Formula	Space group	Functional	Result
CsAg2Bi	Pmmn	PET-MAD-S 1.6 (machine-learned potential)	conventional cell volume (8 atoms) 278.6 Å³
hexagonal yttrium sesquioxide	P-3m1, no. 164	PBE	conventional cell volume (5 atoms) 68.33 Å³; volume per atom 13.67 Å³
TiVWN3	P-6, no. 174	PBEsol	conventional cell volume 55.45 Å³; number of atoms in the cell 6
CuVO3	R3c, no. 161	r²SCAN+U	conventional cell volume (hexagonal axes, 30 atoms) 301.2 Å³
BaAu2GaGe	P4/nmm, no. 129	PBEsol	conventional cell volume (Z = 2) 219.8 Å³
HfTi2Al	I4/mmm	r2SCAN	conventional cell volume (Z = 2) 143.4 Å³
In3Al6BC2	C2/m, no. 12	SevenNet-l3i5 (machine-learned potential)	conventional cell volume 425.2 Å³; number of formula units Z 2
Al5InN6	C2/m, no. 12	vdW-DF-cx	conventional cell volume 221.9 Å³; number of atoms in the cell 24
rutile titanium(IV) oxide	P42/mnm, no. 136	PBEsol	conventional cell volume (Z = 2) 62.11 Å³
ZrTe3 (zirconium tritelluride)	P21/m, no. 11	r²SCAN+rVV10	conventional cell volume 236.1 Å³; number of formula units Z 2
Ag (metallic silver)	Fm-3m, no. 225	PET-MAD-S 1.6 (machine-learned potential)	conventional cell volume (4 atoms) 69.85 Å³; volume per atom 17.46 Å³
FeCu2Al4	I4/mmm, no. 139	r2SCAN	conventional cell volume 191.7 Å³; number of atoms in the cell 14
Mg2CdZn3O6	C2, no. 5	PBE	conventional cell volume 310.2 Å³; number of atoms in the cell 24
kamiokite (Fe2Mo3O8)	-	r²SCAN+U	conventional cell volume (Z = 2) 293.0 Å³; volume per atom 11.27 Å³
Co2Rh3	C2/m, no. 12	r2SCAN	conventional cell volume (10 atoms) 128.6 Å³; volume per atom 12.86 Å³
LuNiIn2	Cmcm, no. 63	PBEsol	conventional cell volume (16 atoms) 311.1 Å³